First-principles data

AgInMg2Se4 (space group Cm, no. 8) by r2SCAN+rVV10 → bulk over shear modulus 3.36, longitudinal sound speed 3.80 km/s, transverse sound speed 1.75 km/s, mean sound speed 1.98 km/s, Debye temperature 197 K, minimum lattice thermal conductivity 0.46 W/(m K)
NbVO5 (space group P4/nmm) by DFT-r2SCAN → bulk over shear modulus 1.96, longitudinal sound speed 6.31 km/s, transverse sound speed 3.48 km/s, mean sound speed 3.87 km/s, Debye temperature 486 K, minimum lattice thermal conductivity 1.3 W/(m K)
C12H12CdI2N2 (space group C2/c) by r2SCAN+rVV10 → bulk over shear modulus 2.63, longitudinal sound speed 2.67 km/s, transverse sound speed 1.34 km/s, mean sound speed 1.51 km/s, Debye temperature 195 K, minimum lattice thermal conductivity 0.57 W/(m K)
AgIn5Mg6 (space group Cmmm, no. 65) by DFT-r2SCAN (remark: metallic, and in good metals electrons carry most of the heat) → bulk over shear modulus 2.67, longitudinal sound speed 3.80 km/s, transverse sound speed 1.90 km/s, mean sound speed 2.13 km/s, Debye temperature 227 K, minimum lattice thermal conductivity 0.54 W/(m K)